Calculated properties

Q: What does r2SCAN give for Al9Au2Ba3 [Immm]?
A: The σ_abs/V for a small spherical nanoparticle in water at λ = 400–700 nm is 14 μm²/μm³ and the σ_abs/V for a small spherical nanoparticle in water at λ = 700–1350 nm is 5.3 μm²/μm³.

Task: estimate the r2SCAN result for MoTa2Hf [P4/mmm].
Answer: σ_abs/V for a small spherical nanoparticle in water at λ = 400–700 nm 12 μm²/μm³ and σ_abs/V for a small spherical nanoparticle in water at λ = 700–1350 nm 5.6 μm²/μm³

Q: What does r2SCAN give for Hf3Zr2TaN6 [C2/m]?
A: The σ_abs/V for a small spherical nanoparticle in water at λ = 400–700 nm is 43 μm²/μm³ and the σ_abs/V for a small spherical nanoparticle in water at λ = 700–1350 nm is 1.1 μm²/μm³.

Q: What does r2SCAN+U+rVV10 give for VO2Te [C2/m]?
A: The σ_abs/V for a small spherical nanoparticle in water at λ = 400–700 nm is 22 μm²/μm³ and the σ_abs/V for a small spherical nanoparticle in water at λ = 700–1350 nm is 2.4 μm²/μm³.

Q: What does r2SCAN give for Bi2Ni3S2 [R-3m]?
A: The σ_abs/V for a small spherical nanoparticle in water at λ = 400–700 nm is 15 μm²/μm³ and the σ_abs/V for a small spherical nanoparticle in water at λ = 700–1350 nm is 5.7 μm²/μm³.

Task: estimate the r2SCAN result for BeIr2Ti [Fm-3m].
Answer: σ_abs/V for a small spherical nanoparticle in water at λ = 400–700 nm 8.7 μm²/μm³ and σ_abs/V for a small spherical nanoparticle in water at λ = 700–1350 nm 1.7 μm²/μm³

Task: estimate the r2SCAN result for Zr4CS5 [C2/m].
Answer: σ_abs/V for a small spherical nanoparticle in water at λ = 400–700 nm 15 μm²/μm³ and σ_abs/V for a small spherical nanoparticle in water at λ = 700–1350 nm 5.3 μm²/μm³

Q: What does r2SCAN give for Rh3H8 [Pm-3m]?
A: The σ_abs/V for a small spherical nanoparticle in water at λ = 400–700 nm is 28 μm²/μm³ and the σ_abs/V for a small spherical nanoparticle in water at λ = 700–1350 nm is 5.4 μm²/μm³.